| compound | symmetry | functional | result |
|---|---|---|---|
| TiO₂(B) | - | DFT-LDA | volume of the conventional unit cell 276.1 Å³; number of formula units Z 8; volume per atom 11.51 Å³ |
| YKS₂ | #186 | HSE06 hybrid DFT | volume of the conventional unit cell (Z = 2) 208.6 Å³; volume per atom 26.08 Å³ |
| Ca2YN2 | R-3m | r2SCAN+rVV10 | volume of the conventional unit cell (hexagonal axes, Z = 3) 296.6 Å³; volume per atom 19.77 Å³ |
| Zn₆Ti | #166 | DFT (PBEsol) | volume of the conventional unit cell (hexagonal axes) 312.3 Å³; number of formula units Z 3 |
| SrCaNI | P63mc | PET-MAD-S 1.6 (machine-learned potential) | volume of the conventional unit cell 198.6 Å³; number of atoms in the cell 8 |
| BiSrF₅ | #71 | DFT (PBEsol) | volume of the conventional unit cell (Z = 2) 293.6 Å³; volume per atom 20.97 Å³ |
| NbHf₂N₃ | #63 | r2SCAN meta-GGA | volume of the conventional unit cell 272.4 Å³; number of atoms in the cell 24; volume per atom 11.35 Å³ |
| In₆NP₄As | #146 | GFN1-xTB (tight binding) | volume of the conventional unit cell (hexagonal axes) 898.0 Å³; number of formula units Z 3 |
| PdZrO3 | P21 | r2SCAN meta-GGA | volume of the conventional unit cell 943.2 Å³; number of atoms in the cell 80 |
| Al₂Pt₂La | #129 | SevenNet-0 (machine-learned potential) | volume of the conventional unit cell (Z = 2) 197.4 Å³; volume per atom 19.74 Å³ |
| chalcopyrite-type LiPN₂ | - | HSE06 hybrid DFT | volume of the conventional unit cell (Z = 4) 147.8 Å³ |
| ZnPbGeSe₄ | #23 | r2SCAN meta-GGA | volume of the conventional unit cell (14 atoms) 371.7 Å³; volume per atom 26.55 Å³ |
| Ga₅SbTe₂ | #121 | r2SCAN+rVV10 | volume of the conventional unit cell (Z = 2) 449.6 Å³ |
| SnHf₃O₈ | #65 | r2SCAN meta-GGA | volume of the conventional unit cell (Z = 2) 259.5 Å³ |
| BaCuIn | P-6m2 | r2SCAN+rVV10 | volume of the conventional unit cell 88.38 Å³; number of formula units Z 1 |
| Pd₂PTe₃ | #164 | r2SCAN meta-GGA | volume of the conventional unit cell (12 atoms) 280.2 Å³ |